## Ba₃Ga₂Si₃ [Cmcm, No. 63]
DFT-r2SCAN results
CIELAB lightness L*: 70
colour parameter a*: 3
b*: -3
C*: 4

## BaRhAgSb₂ [P4/nmm, No. 129]
r2SCAN+rVV10 results
CIELAB lightness L*: 64
colour parameter a*: 11
b*: 1
C*: 11

## Li₂BaCd₂Ge₂ [R3̄m, No. 166]
DFT-r2SCAN results
CIELAB lightness L*: 71
colour parameter a*: 3
b*: 2
C*: 4

## SrGe2 [P63mc]
DFT-r2SCAN results
CIELAB lightness L*: 73
colour parameter a*: 1
b*: -5
C*: 5

## Y₄IrPd₂ [R3̄m, No. 166]
DFT-r2SCAN results
CIELAB lightness L*: 74
colour parameter a*: 4
b*: 6
C*: 7

## Y₄Se₃ [R3̄m, No. 166]
r2SCAN+rVV10 results
CIELAB lightness L*: 81
colour parameter a*: -4
b*: 35
C*: 36

## Y₆Sb₃PSe₂ [C2/m, No. 12]
r2SCAN+rVV10 results
CIELAB lightness L*: 63
colour parameter a*: 2
b*: -5
C*: 5

## HfAu₂ [I4/mmm, No. 139]
DFT-r2SCAN results
CIELAB lightness L*: 74
colour parameter a*: -3
b*: -5
C*: 6

## MgRhPtSn [I-4m2]
DFT-r2SCAN results
CIELAB lightness L*: 73
colour parameter a*: 4
b*: 1
C*: 4

## La6Mg5Sb [Cmmm]
DFT-r2SCAN results
CIELAB lightness L*: 81
colour parameter a*: 0.00
b*: 8
C*: 8

## SrRu₂Al₂B [P4/mmm, No. 123]
DFT-r2SCAN results
CIELAB lightness L*: 66
colour parameter a*: 3
b*: -4
C*: 5

## TiNb₅Ru₁₀B₄ [P4/m, No. 83]
DFT-r2SCAN results
CIELAB lightness L*: 81
colour parameter a*: -1
b*: 0.00
C*: 1